Computed values

HSE06 run on GaAl3As4 (gallium aluminum arsenide) in R3m finished: calculated smallest direct band-gap energy Eg,dir = 2.07 eV; vs observed: Ga0.25Al0.75As (alloy, F-43m): smallest direct gap = 2.42 eV (300 K, Schottky barrier photoresponse)
HSE06 run on Cd2GeSiP4 in I-4 finished: calculated smallest direct band-gap energy Eg,dir = 2.05 eV, calculated electronic band gap Eg with SOC included = 2.04 eV
HSE06 run on Nd2W2O9 (neodymium tungsten oxide) in P2_1/c (remark: 4f levels left out) finished: calculated smallest direct band-gap energy Eg,dir = 4.79 eV, calculated electronic band gap Eg with SOC included = 4.74 eV, calculated lowest direct bandgap including spin-orbit interaction = 4.74 eV
r2SCANh run on TlBiTe2 in R-3m, on the r2SCAN+rVV10 structure finished: calculated smallest direct band-gap energy Eg,dir = 0.87 eV
HSE06 run on Sc2Cr2GeO11 in R-3 finished: calculated smallest direct band-gap energy Eg,dir = 3.19 eV, calculated electronic band gap Eg with SOC included = 3.16 eV
HSE06 run on C12H36Br2P4Tc in I-42m finished: calculated smallest direct band-gap energy Eg,dir = 1.88 eV
HSE06 run on Cu2MoSe4 (copper molybdenum selenide) in I-42m finished: calculated smallest direct band-gap energy Eg,dir = 1.79 eV, calculated electronic band gap Eg with SOC included = 1.52 eV
HSE06 run on Na3MnSc2S6 (sodium manganese scandium sulfide) in C2/m finished: calculated smallest direct band-gap energy Eg,dir = 0.78 eV
HSE06 run on Rb2ScUSe4 in P2/m finished: calculated smallest direct band-gap energy Eg,dir = 0.67 eV
HSE06 run on Rb2Y2ZrS6 (rubidium yttrium zirconium sulfide) in C2/m finished: calculated smallest direct band-gap energy Eg,dir = 3.19 eV, calculated electronic band gap Eg with SOC included = 2.81 eV
r2SCAN+rVV10 run on Mg(ClO2)2·6H2O in P4_2/nmc finished: calculated smallest direct band-gap energy Eg,dir = 3.71 eV
r2SCAN+rVV10 run on TlCuHgS2 (thallium copper mercury sulfide) in P2/c finished: calculated smallest direct band-gap energy Eg,dir = 1.16 eV, calculated electronic band gap Eg with SOC included = 0.38 eV